First-principles data

1. lithium triniobate in P2₁/c: r²SCAN+D4 E_f -2.91 eV/atom
2. K4Tl2PbHg8CdS16 in F222: DFT-r2SCAN E_f -0.53 eV/atom